Computed values

Within r²SCAN+rVV10, amorphous Ga2O3-In2O3-ZnO (molar ratio 31.2:25:43.8) (remark: a learned potential made the glass) is found to have an average BEC of Ga of 2.91 e, an average BEC of In of 3.22 e, an average BEC of O of -2.05 e and an average BEC of Zn of 2.14 e.
Within r²SCAN+rVV10, amorphous Si0.84B0.1Ba0.06O0.45N0.96 (remark: a learned potential made the glass) is found to have an average BEC of B of 1.95 e, an average BEC of Ba of 2.69 e, an average BEC of N of -2.26 e, an average BEC of O of -1.93 e and an average BEC of Si of 3.18 e.
Within r²SCAN+rVV10, amorphous HfO2–ZrO2–Al2O3 (71.2 mol% HfO2, 24.1 mol% ZrO2, 4.7 mol% Al2O3) (remark: a learned potential made the glass) is found to have an average BEC of Al of 3.00 e, an average BEC of Hf of 4.98 e, an average BEC of O of -2.47 e and an average BEC of Zr of 5.07 e.
amorphous Si64Al36 oxide was studied in r²SCAN+rVV10 (remark: a learned potential made the glass), where its average BEC of Al equals 2.67 e, its average BEC of O equals -1.64 e and its average BEC of Si equals 3.16 e.
amorphous In2O3-ZnO (molar ratio 86.9:13.1) was studied in r²SCAN+rVV10 (remark: a learned potential made the glass), where its average BEC of In equals 3.25 e, its average BEC of O equals -2.16 e and its average BEC of Zn equals 2.14 e.
amorphous Ta2O5–Al2O3–ZrO2–BaO (48 mol% Ta2O5, 14.6 mol% Al2O3, 29.3 mol% ZrO2, 8.1 mol% BaO) was studied in r²SCAN+rVV10 (remark: a learned potential made the glass), where its average BEC of Al equals 3.20 e, its average BEC of Ba equals 2.91 e, its average BEC of O equals -2.37 e, its average BEC of Ta equals 5.75 e and its average BEC of Zr equals 5.39 e.
amorphous Si0.62Mg0.38O0.57N0.7 was studied in r²SCAN+rVV10 (remark: a learned potential made the glass), where its average BEC of Mg equals 2.06 e, its average BEC of N equals -2.29 e, its average BEC of O equals -1.94 e and its average BEC of Si equals 3.10 e.
amorphous Sb40S36Te24 was studied in r²SCAN+rVV10 (remark: a learned potential made the glass), where its average BEC of S equals -2.47 e, its average BEC of Sb equals 3.36 e and its average BEC of Te equals -2.02 e.
amorphous In2ZnO4 was studied in r²SCAN+rVV10 (remark: a learned potential made the glass), where its average BEC of In equals 3.19 e, its average BEC of O equals -2.13 e and its average BEC of Zn equals 2.15 e.
Within r²SCAN+rVV10, amorphous In2O3–SiO2 (55 mol% In2O3, 45 mol% SiO2) (remark: a learned potential made the glass) is found to have an average BEC of In of 3.22 e, an average BEC of O of -1.96 e and an average BEC of Si of 3.24 e.
amorphous Sn78Si22 oxide was studied in r²SCAN+rVV10 (remark: a learned potential made the glass), where its average BEC of O equals -1.94 e, its average BEC of Si equals 3.40 e and its average BEC of Sn equals 4.02 e.
amorphous TiO2–La2O3–ZrO2 (89.5 mol% TiO2, 5.3 mol% La2O3, 5.3 mol% ZrO2) was studied in r²SCAN+rVV10 (remark: a learned potential made the glass), where its average BEC of La equals 4.57 e, its average BEC of O equals -2.65 e, its average BEC of Ti equals 5.21 e and its average BEC of Zr equals 5.66 e.
amorphous As11Ge11Se62Te16 was studied in r²SCAN+rVV10 (remark: a learned potential made the glass), where its average BEC of As equals 1.82 e, its average BEC of Ge equals 2.58 e, its average BEC of Se equals -0.98 e and its average BEC of Te equals 0.71 e.
amorphous SiO2–Al2O3–ZrO2 (52.5 mol% SiO2, 25 mol% Al2O3, 22.5 mol% ZrO2) was studied in r²SCAN+rVV10 (remark: a learned potential made the glass), where its average BEC of Al equals 2.79 e, its average BEC of O equals -1.83 e, its average BEC of Si equals 3.28 e and its average BEC of Zr equals 4.49 e.
amorphous Ga2O3–In2O3–SnO2–ZnO (20.4 mol% Ga2O3, 20.4 mol% In2O3, 40.8 mol% SnO2, 18.3 mol% ZnO) was studied in r²SCAN+rVV10 (remark: a learned potential made the glass), where its average BEC of Ga equals 3.03 e, its average BEC of In equals 3.33 e, its average BEC of O equals -2.09 e, its average BEC of Sn equals 4.02 e and its average BEC of Zn equals 2.19 e.
Within r²SCAN+rVV10, amorphous Ge20Si31Te49 (at.%) (remark: a learned potential made the glass) is found to have an average BEC of Ge of 1.47 e, an average BEC of Si of 1.06 e and an average BEC of Te of -1.26 e.